DFT results

Compound  Space group  Method  Remark  Result
CsSnIBr2  P4/mmm  DFT (r2SCAN)  -  unit cell volume 213.9 Å³; number of atoms in the cell 5; volume per atom 42.78 Å³
SnNi3S4  P-43m  DFT-PBEsol  -  conventional cell volume (Z = 1) 131.2 Å³
Hf-Zr-Ga-Al compound Hf2ZrGa3Al6  Fmmm  DFT (r2SCAN)  -  cell volume V 823.4 Å³; number of formula units Z 4
CdMgTe2  I-42d  DFT-PBE  -  cell volume 565.1 Å³; number of formula units Z 4
CaGeSe2  P21/m  r²SCAN+rVV10  -  unit cell volume (8 atoms) 197.0 Å³; volume per atom 24.62 Å³
zinc-blende SiGe  F-43m  DFT (r2SCAN)  -  unit cell volume (8 atoms) 170.4 Å³
Pb3ZnSe2Te2  Pmm2  DFT (r2SCAN)  doubtful: two programs disagree under PBEsol  cell volume V (8 atoms) 249.3 Å³
CdHg2Zn2Te5  I-4m2  Stillinger-Weber (force field)  -  conventional cell volume (20 atoms) 630.1 Å³
Ta-Fe compound Ta4Fe3  P6/mmm  DFT (r2SCAN)  -  unit cell volume 105.1 Å³; number of atoms in the cell 7; volume per atom 15.01 Å³
ilmenite-type TiSnO3  R-3  DFT (r2SCAN)  -  cell volume V (hexagonal axes, 30 atoms) 483.0 Å³
yttrium sulfide  Pbcn  MACE-MPA-0 (machine-learned potential)  -  volume of the unit cell (20 atoms) 490.2 Å³
scheelite-type strontium molybdate  -  r²SCANh  -  unit-cell volume 349.0 Å³; number of formula units Z 4
Ce2CoSi2 (cerium cobalt silicide)  C2/m  DFT (r2SCAN)  -  volume of the conventional unit cell (Z = 4) 402.4 Å³; volume per atom 20.12 Å³
lonsdaleite silicon  -  PET-OMAD-S (machine-learned potential)  -  cell volume V (4 atoms) 80.12 Å³
MgZnAsCl  P3m1  DFT (LDA)  doubtful: the cell's symmetry or starting geometry may have kept it from a lower structure  cell volume V 96.87 Å³; number of formula units Z 1
Ag-In-Sn compound AgInSn2  P4/mmm  PET-OMat-S (machine-learned potential)  -  unit cell volume 99.65 Å³; number of atoms in the cell 4
KNa5As2  Immm  MACE-MPA-0 (machine-learned potential)  -  cell volume 503.4 Å³; number of formula units Z 2; volume per atom 31.46 Å³
RbAu2PSe4  I222  r²SCAN+rVV10  -  unit cell volume 452.6 Å³; number of formula units Z 2
Sr-Au-Al compound SrAuAl4  Cmcm  DFT (r2SCAN)  -  unit cell volume 486.2 Å³; number of formula units Z 4
rubidium niobate  P4mm  DFT-PBEsol  -  unit cell volume (Z = 1) 79.91 Å³
titanium  Fm-3m  DFT (r2SCAN)  -  volume of the unit cell 69.31 Å³; number of atoms in the cell 4
Cs2MnInCl6 (cesium manganese indium chloride)  R-3m  r²SCAN+U+rVV10  -  unit cell volume (hexagonal axes, Z = 6) 1766 Å³
Hg2SiS4  I-42m  OFR2  -  unit cell volume 339.4 Å³; number of atoms in the cell 14
MgBeTe2  I-42d  DFT (r2SCAN)  -  unit cell volume 444.2 Å³; number of atoms in the cell 16; volume per atom 27.76 Å³